Calculated properties

1. tetragonal InPd5P in P4/mmm: r2SCAN unit cell volume (7 atoms) 108.5 Å³, volume per atom 15.50 Å³
2. trigonal WVCrO6 in P-31c: PBE unit cell volume 188.3 Å³, number of atoms in the cell 18
3. orthorhombic Fe2La2S5 in Cmc21: r2SCAN unit cell volume (36 atoms) 744.5 Å³
4. hexagonal zinc(II) selenide: PET-MAD-S 1.6+D3(BJ) (machine-learned potential) unit cell volume 89.54 Å³, number of atoms in the cell 4, volume per atom 22.39 Å³
5. τ-MnAl in P4/mmm: LDA (remark: doubtful: it relaxed to a cell whose proportions differ from the given one's by over 8%) unit cell volume 24.49 Å³, number of atoms in the cell 2
6. bulk Janus 3R-MoSSe: GFN1-xTB (tight binding) (remark: doubtful: it relaxed to a cell whose proportions differ from the given one's by over 8%) unit cell volume (hexagonal axes) 167.7 Å³, number of atoms in the cell 9, volume per atom 18.63 Å³
7. Ca2MgS3 in P-3m1: r2SCAN unit cell volume 127.1 Å³, number of atoms in the cell 6
8. NdNi3Sn9 in R32: PBE unit cell volume (hexagonal axes, Z = 6) 1841 Å³
9. orthorhombic bismuth triselenide in Pnma: PBEsol unit cell volume 548.4 Å³, number of atoms in the cell 20
10. hexagonal Y4SbAsS3 in P-6m2: optB88-vdW unit cell volume 236.9 Å³, number of atoms in the cell 9, volume per atom 26.32 Å³
11. hexagonal NiMoP2 in P63/mmc: PBEsol unit cell volume (Z = 2) 105.0 Å³, volume per atom 13.12 Å³
12. orthorhombic Sn4Ag3 in Amm2: PET-MAD-S 1.6 (machine-learned potential) unit cell volume (14 atoms) 318.2 Å³, volume per atom 22.73 Å³
13. tetragonal TaSbO5 in I4mm: PET-OMat-S (machine-learned potential) unit cell volume 264.3 Å³, number of formula units Z 2
14. orthorhombic Th2NiMgN4 in Pmm2: PBEsol unit cell volume (8 atoms) 117.0 Å³
15. cubic Cu4RhMg in F-43m: r2SCAN unit cell volume 309.1 Å³, number of atoms in the cell 24
16. hexagonal lithium antimonide: PBEsol unit cell volume (8 atoms) 153.6 Å³
17. hexagonal Sn3GaV2Zr3 in P63/mcm: PBE unit cell volume 351.2 Å³, number of atoms in the cell 18, volume per atom 19.51 Å³
18. lambda-europium orthoborate: r2SCAN unit cell volume (Z = 4) 226.0 Å³
19. orthorhombic WUN2 in Pnma: r2SCAN unit cell volume 196.6 Å³, number of atoms in the cell 16
20. tetragonal ordered Mg0.5Cd0.5Te in I-42d: PBE unit cell volume 565.2 Å³, number of atoms in the cell 16
21. monoclinic ZnPb2O2Cl2 in C2/m: rev-vdW-DF2 unit cell volume (Z = 2) 282.3 Å³
22. tetragonal TaZr4N4 in I4/m: PBEsol unit cell volume 228.5 Å³, number of formula units Z 2, volume per atom 12.70 Å³
23. rhombohedral Cu4BeS4Te in R3m: HSE06 unit cell volume (hexagonal axes, 30 atoms) 539.5 Å³, volume per atom 17.98 Å³
24. CdIr3O8 in Cmmm: r2SCAN unit cell volume (24 atoms) 270.7 Å³, volume per atom 11.28 Å³